r²SCAN+rVV10 with HSE06 band edges run on MgHg2Cd2Se5 [I-4m2], Se vacancy, site 2c at 0 0.5 0.25, in the growth that favours it most finished: formation energy with Fermi level at valence band top (charge +2) = -0.22 eV, formation energy with Fermi level at valence band top (charge 0) = 0.91 eV, formation energy with Fermi level at valence band top (charge -1) = 2.42 eV, formation energy with Fermi level at valence band top (charge -2) = 3.57 eV
r²SCAN+rVV10 with HSE06 band edges run on orthorhombic BaThBr6 [Pmma], Tb substituting for Th (TbTh), in the growth regime where the defect forms most readily (remark: further charges may be stable) finished: formation energy with Fermi level at valence band top (charge 0) = 1.61 eV, formation energy with Fermi level at valence band top (charge -1) = 2.58 eV
r²SCAN with HSE06 band edges run on monoclinic MgSiAsP [Cc], missing Si atom (VSi), in the growth regime where the defect forms most readily (remark: further charges may be stable) finished: formation energy with Fermi level at valence band top (charge +3) = 1.96 eV, formation energy with Fermi level at valence band top (charge +2) = 1.15 eV, formation energy with Fermi level at valence band top (charge +1) = 1.79 eV, formation energy with Fermi level at valence band top (charge 0) = 2.50 eV, formation energy with Fermi level at valence band top (charge -1) = 4.29 eV, formation energy with Fermi level at valence band top (charge -2) = 6.01 eV
r²SCAN with HSE06 band edges run on ZrO2 [Pca21], Ta on Zr's site, in the growth that favours it most finished: formation energy with Fermi level at valence band top (charge +1) = -3.59 eV, formation energy with Fermi level at valence band top (charge -1) = 5.94 eV
r²SCAN+rVV10 with HSE06 band edges run on tetragonal Ba3InSe4Br [I4/mcm], missing Se atom (VSe), in the growth regime where the defect forms most readily finished: formation energy with Fermi level at valence band top (charge +2) = -1.20 eV, formation energy with Fermi level at valence band top (charge +1) = 0.12 eV, formation energy with Fermi level at valence band top (charge 0) = 1.24 eV
r²SCAN with HSE06 band edges run on V2O5 [Cc], Ti on V's site, site 4a at 0.2 0.27 0.71, in the growth that favours it most (remark: further charges may be stable) finished: formation energy with Fermi level at valence band top (charge 0) = 2.19 eV, formation energy with Fermi level at valence band top (charge -1) = 3.29 eV
r²SCAN+rVV10 with HSE06 band edges run on rhombohedral bismuth triiodide, Se substituting for I (SeI), chemical potentials set by the host's decomposition products finished: formation energy with Fermi level at valence band top (charge +3) = -0.07 eV, formation energy with Fermi level at valence band top (charge +2) = 0.70 eV, formation energy with Fermi level at valence band top (charge +1) = 1.11 eV, formation energy with Fermi level at valence band top (charge 0) = 1.22 eV, formation energy with Fermi level at valence band top (charge -1) = 2.24 eV
r²SCAN+rVV10 with HSE06 band edges run on orthorhombic GeAsS [Pnna], H at an interstitial site (H_i), in the growth regime where the defect forms most readily finished: formation energy with Fermi level at valence band top (charge +1) = 0.13 eV, formation energy with Fermi level at valence band top (charge 0) = 2.53 eV, formation energy with Fermi level at valence band top (charge -1) = 3.65 eV
r²SCAN with HSE06 band edges run on K2AlF5·H2O [Cmcm], Si on Al's site, in the growth that favours it most finished: formation energy with Fermi level at valence band top (charge -1) = 11.12 eV
r²SCAN with HSE06 band edges run on orthorhombic Be2PN3 [Cmc21], Cu at an interstitial site (Cu_i), in the growth regime where the defect forms most readily finished: formation energy with Fermi level at valence band top (charge +1) = 3.13 eV
r²SCAN with HSE06 band edges run on Cu₂O₃ [#43], Ho dopant on a Cu site, in equilibrium with the phases into which the crystal would decompose finished: formation energy with Fermi level at valence band top (charge +2) = 0.76 eV, formation energy with Fermi level at valence band top (charge +1) = 0.64 eV, formation energy with Fermi level at valence band top (charge 0) = 1.60 eV
r²SCAN with HSE06 band edges run on rhombohedral La3YO6 [R-3], Y on the La site (YLa), in the growth regime where the defect forms most readily finished: formation energy with Fermi level at valence band top (charge +1) = -0.36 eV, formation energy with Fermi level at valence band top (charge 0) = 0.29 eV, formation energy with Fermi level at valence band top (charge -1) = 5.42 eV, formation energy with Fermi level at valence band top (charge -2) = 11.53 eV
r²SCAN with HSE06 band edges run on tetragonal sodium tetrasulfide (NaS2) [I-42d], H at an interstitial site (H_i), in the growth regime where the defect forms most readily finished: formation energy with Fermi level at valence band top (charge +1) = 0.02 eV, formation energy with Fermi level at valence band top (charge 0) = 1.09 eV, formation energy with Fermi level at valence band top (charge -1) = 2.44 eV
r²SCAN+rVV10 with HSE06 band edges run on YBiSe3 [P21/m], V on Y's site, in the growth that favours it most finished: formation energy with Fermi level at valence band top (charge +2) = 0.49 eV, formation energy with Fermi level at valence band top (charge +1) = 0.48 eV, formation energy with Fermi level at valence band top (charge 0) = 0.75 eV, formation energy with Fermi level at valence band top (charge -1) = 1.69 eV
r²SCAN with HSE06 band edges run on trigonal InGa3N4 [P3m1], O substituting for N (ON), 1b site at (1/3, 2/3, 0.92), chemical potentials set by the host's decomposition phases finished: formation energy with Fermi level at valence band top (charge +1) = -1.43 eV, formation energy with Fermi level at valence band top (charge 0) = 0.41 eV
r²SCAN+rVV10 with HSE06 band edges run on monoclinic La4N2Se3 [C2/c], Mg substituting for La (MgLa), 8f position, fractional coordinates 0.16, 0.42, 0.57, synthesis conditions most favouring the defect finished: formation energy with Fermi level at valence band top (charge +3) = -0.44 eV, formation energy with Fermi level at valence band top (charge +2) = 0.17 eV, formation energy with Fermi level at valence band top (charge -1) = 2.70 eV
r²SCAN+rVV10 with HSE06 band edges run on 2H-tungsten disulfide, S on the W site (SW), in the growth regime where the defect forms most readily finished: formation energy with Fermi level at valence band top (charge +2) = 4.16 eV, formation energy with Fermi level at valence band top (charge +1) = 3.83 eV, formation energy with Fermi level at valence band top (charge 0) = 3.45 eV, formation energy with Fermi level at valence band top (charge -1) = 4.33 eV, formation energy with Fermi level at valence band top (charge -2) = 5.87 eV
r²SCAN with HSE06 band edges run on chalcopyrite GaAlAs2 [I-42d], O substituting for As (OAs), in the growth regime where the defect forms most readily finished: formation energy with Fermi level at valence band top (charge +1) = 1.89 eV, formation energy with Fermi level at valence band top (charge 0) = 3.16 eV, formation energy with Fermi level at valence band top (charge -1) = 4.10 eV, formation energy with Fermi level at valence band top (charge -2) = 6.08 eV, formation energy with Fermi level at valence band top (charge -3) = 8.35 eV
r²SCAN with HSE06 band edges run on CdZnS2 [P-4m2], S on Cd's site, in the growth that favours it most (remark: further charges may be stable) finished: formation energy with Fermi level at valence band top (charge +3) = 1.50 eV, formation energy with Fermi level at valence band top (charge +2) = 1.10 eV, formation energy with Fermi level at valence band top (charge +1) = 1.13 eV, formation energy with Fermi level at valence band top (charge 0) = 1.80 eV, formation energy with Fermi level at valence band top (charge -1) = 3.86 eV, formation energy with Fermi level at valence band top (charge -2) = 5.80 eV
r²SCAN with HSE06 band edges run on Zn5TeSe4 [I-4m2], interstitial Se, in the growth that favours it most finished: formation energy with Fermi level at valence band top (charge +1) = 2.24 eV, formation energy with Fermi level at valence band top (charge 0) = 2.55 eV, formation energy with Fermi level at valence band top (charge -1) = 5.58 eV, formation energy with Fermi level at valence band top (charge -2) = 7.30 eV
r²SCAN+rVV10 with HSE06 band edges run on monoclinic CaCdSn2Se4 [P2/m], Dy substituting for Ca (DyCa), in the growth regime where the defect forms most readily finished: formation energy with Fermi level at valence band top (charge +1) = -0.32 eV, formation energy with Fermi level at valence band top (charge 0) = -0.05 eV
r²SCAN with HSE06 band edges run on orthorhombic calcium scandate (CaSc2O4) [Cmcm], Li substituting for Ca (LiCa), in the growth regime where the defect forms most readily finished: formation energy with Fermi level at valence band top (charge +1) = 1.33 eV, formation energy with Fermi level at valence band top (charge 0) = 2.00 eV, formation energy with Fermi level at valence band top (charge -1) = 2.89 eV